- BaSr2Ca (space group Fm-3m): isotropic Eliashberg theory in PBEsol isotropic Eliashberg Tc 0.0 K
- AlO(OH) (space group Pmn21, No. 31): r2SCAN ρ 3.56 g/cm³, ΔE vs. competing phases 30 meV/atom, cohesive energy Ec 5.36 eV atom⁻¹ [experiment: density = 3.533 g/cm³ (δ)]
- Zn5S3Te2 (space group R3m): PBE lowest ω_opt(Γ) (< 0 if imaginary) 32.17 cm^-1
- NaAcTe2 (space group R-3m, No. 166): HSE06 cell volume per atom 37.1 Å^3/atom